Computed values

r2SCAN and r2SCAN+rVV10 predicts that tetragonal ErAgTe2 (P-421m, No. 113) (remark: signs depend on the cell's orientation) has an ionic Pockels tensor component r41^ion of 1.03 pm/V and an ionic Pockels tensor component r63^ion of 0.11 pm/V.
r²SCAN predicts that trigonal ZnPtTeO6 (P-31c, No. 163) has an electron Fröhlich parameter αe of 1.25, an electron-polaron binding energy Eb of 60 meV, an electron polaron effective mass of 0.50 m₀ and an average longitudinal optical (LO) phonon energy of 47 meV.
r²SCAN predicts that tetragonal CoPt15Zn4 (P4/mmm, No. 123) has a heat of formation of -0.32 eV atom⁻¹.
r2SCAN+rVV10 predicts that a (100)-oriented surface of orthorhombic ordered Hg0.5Cd0.5Po (Pnma, No. 62) has a surface IP of 4.69 eV.
r²SCAN predicts that YbYGe2O7 (C2) has a Ge–O nearest-neighbor distance of 1.74 Å, an Yb–O nearest-neighbor distance of 2.21 Å and an Y–O nearest-neighbor distance of 2.24 Å.
r²SCAN gives monoclinic Hf4Si3AsTe4 (P21/m, No. 11) a net magnetic moment μ of 0.00 μB per atom.
r²SCAN predicts that monoclinic Mg7Sn5 (C2/m, No. 12) has a 5s-projected local density of states at the Fermi level per eV per tin atom of 0.035 and a 5p-projected local density of states at the Fermi level per eV per tin atom of 0.53.
r²SCAN predicts that orthorhombic RhPt2Al2 (Cmmm, No. 65) has a cell parameter a of 2.917 Å, a lattice constant b of 16.76 Å, a lattice parameter c of 2.956 Å, a crystal density of 12.57 g/cc, an avg. NN distance rNN of 2.546 Å and a mean Al–neighbor distance (13 nearest neighbors) of 2.715 Å.
HSE06 gives rhombohedral InAsSnS (R3m, No. 160) a DOS within ~0.2 eV of EF of 0.103 states/eV per atom.
r2SCAN + spin-orbit coupling gives holes in Sn3Se2S2 (C2/m) (remark: The undoped crystal's own electrons and holes change the coefficient by 10 μV/K or more up to 10¹⁸ per cm³ at 600 K and up to 10¹⁹ at 900 K, and the second set's often at heavier doping and lower temperature too. Those values, of which some even have their sign reversed, hang on the gap, and on giving electrons and holes the same relaxation time. r2SCAN usually makes a gap too narrow. HSE06 gives these bands a gap of 0.94 eV) a S at carrier concentration 1e+18 cm⁻³ and T = 900 K of -130 μV/K, a S at carrier concentration 1e+19 cm⁻³ and T = 900 K of 322 μV/K, a S at carrier concentration 1e+20 cm⁻³ and T = 900 K of 271 μV/K and a S at carrier concentration 1e+21 cm⁻³ and T = 900 K of 104 μV/K.
r2SCAN+rVV10 predicts that KMnAs (P4/nmm) has a mn* parallel to the (001) plane of 1.4 m₀ and an electron effective mass me* along the c direction of 1.3 m₀.
r2SCAN with HSE06 band edges gives substitutional chlorine on the oxygen site (Cl_O) in tetragonal YVO4 (I41/amd, No. 141) (remark: further charges may be stable) a trap level Et − Ev (0/+) of 3.25 eV and a donor ionization energy (0/+) of 1.24 eV.